Calculations on TeSe2 (P21) with r2SCAN+rVV10 and r2SCAN yield an elastic constant (C11) of 58.7 GPa, an elastic constant (C12) of 11.2 GPa, an elastic constant (C13) of 16.3 GPa, an elastic constant (C22) of 22.9 GPa, an elastic constant (C23) of 9.4 GPa and an elastic constant (C33) of 20.0 GPa.
With r2SCAN meta-GGA, we obtain for epsilon-Ag$_{2}$V$_{4}$O$_{11}$ (#12) an elastic constant (C44) of 51.5 GPa, an elastic constant (C55) of 21.2 GPa, an elastic constant (C66) of 24.4 GPa, an elastic constant (C15) of -8.5 GPa, an elastic constant (C25) of -8.9 GPa and an elastic constant (C35) of 1.3 GPa.
Calculations on Zr$_{11}$VO$_{24}$ (#25) with r2SCAN+U and HSE06 yield an elastic constant (C44) of 22.6 GPa, an elastic constant (C55) of 14.9 GPa and an elastic constant (C66) of 151 GPa.
With r2SCAN meta-GGA, we obtain for In$_{2}$O$_{3}$ (#12) (remark: elastically unstable) an elastic constant (C46) of 5.6 GPa.
With r2SCAN+rVV10, we obtain for Ba3In2Se6 (C2/c) an elastic constant (C46) of -2.9 GPa.
With r2SCAN meta-GGA, we obtain for Ti$_{3}$Co$_{4}$As$_{4}$ (#6) an elastic constant (C44) of 82.7 GPa, an elastic constant (C55) of 62.6 GPa, an elastic constant (C66) of 72.4 GPa, an elastic constant (C15) of -3.1 GPa, an elastic constant (C25) of -3.7 GPa and an elastic constant (C35) of -14.0 GPa.
Calculations on BaSn$_{3}$S$_{6}$ (#11) with r2SCAN+rVV10 yield an elastic constant (C44) of 34.9 GPa, an elastic constant (C55) of 16.5 GPa, an elastic constant (C66) of 25.9 GPa, an elastic constant (C15) of -4.9 GPa, an elastic constant (C25) of 4.5 GPa and an elastic constant (C35) of -4.1 GPa.
With r2SCAN meta-GGA, we obtain for Sc$_{4}$SiTeSe$_{2}$ (#10) an elastic constant (C44) of 60.9 GPa, an elastic constant (C55) of 57.7 GPa, an elastic constant (C66) of 51.5 GPa, an elastic constant (C15) of -12.9 GPa, an elastic constant (C25) of 15.2 GPa and an elastic constant (C35) of 3.5 GPa.
With r2SCAN meta-GGA, we obtain for ScAlO$_{3}$ (#148) an elastic constant (C11) of 384 GPa, an elastic constant (C12) of 174 GPa, an elastic constant (C13) of 124 GPa, an elastic constant (C33) of 348 GPa, an elastic constant (C44) of 112 GPa and an elastic constant (C14) of 12.9 GPa.
With r2SCAN meta-GGA, we obtain for Mg$_{2}$AuAs (#38) an elastic constant (C11) of 128 GPa, an elastic constant (C12) of 45.3 GPa, an elastic constant (C13) of 64.0 GPa, an elastic constant (C22) of 95.1 GPa, an elastic constant (C23) of 53.0 GPa and an elastic constant (C33) of 135 GPa.
With r2SCAN meta-GGA, we obtain for Zr$_{3}$AuS (#63) an elastic constant (C11) of 172 GPa, an elastic constant (C12) of 126 GPa, an elastic constant (C13) of 106 GPa, an elastic constant (C22) of 159 GPa, an elastic constant (C23) of 90.3 GPa and an elastic constant (C33) of 242 GPa.
Calculations on V$_{4}$InGaC$_{2}$ (#187) with r2SCAN meta-GGA yield an elastic constant (C11) of 337 GPa, an elastic constant (C12) of 81.6 GPa, an elastic constant (C13) of 112 GPa, an elastic constant (C33) of 308 GPa and an elastic constant (C44) of 130 GPa.
With r2SCAN meta-GGA, we obtain for KY$_{2}$CuS$_{4}$ (#63) an elastic constant (C11) of 126 GPa, an elastic constant (C12) of 34.2 GPa, an elastic constant (C13) of 26.3 GPa, an elastic constant (C22) of 86.6 GPa, an elastic constant (C23) of 39.8 GPa and an elastic constant (C33) of 109 GPa.
With r2SCAN meta-GGA, we obtain for TiV5C6 (C2/m) an elastic constant (C46) of 20.1 GPa.
With r2SCAN meta-GGA, we obtain for CaLa7Sc8O24 (Pm) an elastic constant (C11) of 272 GPa, an elastic constant (C12) of 110 GPa, an elastic constant (C13) of 115 GPa, an elastic constant (C22) of 259 GPa, an elastic constant (C23) of 111 GPa and an elastic constant (C33) of 264 GPa.
With r2SCAN meta-GGA, we obtain for MoCr2 (Fd-3m) an elastic constant (C11) of 302 GPa, an elastic constant (C12) of 259 GPa and an elastic constant (C44) of 116 GPa.
With r2SCAN meta-GGA, we obtain for SnGeF$_{6}$ (#15) an elastic constant (C46) of 11.5 GPa.
With r2SCAN meta-GGA, we obtain for C14 Laves phase DyMg$_{2}$ (#194) an elastic constant (C11) of 81.3 GPa, an elastic constant (C12) of 30.8 GPa, an elastic constant (C13) of 22.6 GPa, an elastic constant (C33) of 90.1 GPa and an elastic constant (C44) of 21.4 GPa.
Calculations on Sr$_{2}$Rh$_{3}$O$_{8}$ (#12) with r2SCAN meta-GGA yield an elastic constant (C44) of 50.8 GPa, an elastic constant (C55) of 55.6 GPa, an elastic constant (C66) of 17.9 GPa, an elastic constant (C15) of -5.8 GPa, an elastic constant (C25) of -1.1 GPa and an elastic constant (C35) of -6.9 GPa.
With r2SCAN meta-GGA, we obtain for Mg9Si5 (R32) an elastic constant (C11) of 136 GPa, an elastic constant (C12) of 32.9 GPa, an elastic constant (C13) of 19.0 GPa, an elastic constant (C33) of 137 GPa, an elastic constant (C44) of 27.0 GPa and an elastic constant (C14) of 2.5 GPa.
Calculations on LuYO$_{3}$ (#5) with r2SCAN meta-GGA yield an elastic constant (C11) of 256 GPa, an elastic constant (C12) of 118 GPa, an elastic constant (C13) of 96.6 GPa, an elastic constant (C22) of 235 GPa, an elastic constant (C23) of 118 GPa and an elastic constant (C33) of 256 GPa.
With r2SCAN meta-GGA, we obtain for anhydrous carnotite (KUVO$_{6}$) an elastic constant (C44) of 36.0 GPa, an elastic constant (C55) of 17.2 GPa, an elastic constant (C66) of 14.2 GPa, an elastic constant (C15) of -7.5 GPa, an elastic constant (C25) of -11.2 GPa and an elastic constant (C35) of -27.4 GPa.
Calculations on K$_{2}$ZrS$_{4}$ (#61) with r2SCAN+rVV10 yield an elastic constant (C11) of 61.7 GPa, an elastic constant (C12) of 10.3 GPa, an elastic constant (C13) of 18.7 GPa, an elastic constant (C22) of 32.9 GPa, an elastic constant (C23) of 19.3 GPa and an elastic constant (C33) of 49.0 GPa.
Calculations on ScMg$_{3}$Co$_{8}$ (#156) with r2SCAN meta-GGA yield an elastic constant (C11) of 209 GPa, an elastic constant (C12) of 107 GPa, an elastic constant (C13) of 76.5 GPa, an elastic constant (C33) of 226 GPa, an elastic constant (C44) of 38.7 GPa and an elastic constant (C14) of -6.8 GPa.